Simulation summary

Calculations on CrFeCoGe (Imm2) with r²SCAN+SOC yield an orbital magnetic moment of cobalt with spins along the a axis of 0.041 μ_B and an orbital moment per Co atom (M ∥ c) of 0.046 μ_B.

Calculations on Ba<sub>4</sub>CeV<sub>3</sub>O<sub>12</sub> (Im-3m) with r²SCAN+SOC yield an orbital magnetic moment of cerium with spins along the a axis of -0.034 μ_B and an orbital magnetic moment of vanadium with spins along the a axis of -0.023 μ_B.

Calculations on RbMgVCl6 (C2) with r²SCAN+SOC yield a V orbital moment for magnetization along the b axis of -0.035 μ_B.

Calculations on MoFeNiRh (I-4m2) with r²SCAN+SOC yield an orbital moment per Fe atom (M ∥ c) of 0.054 μ_B.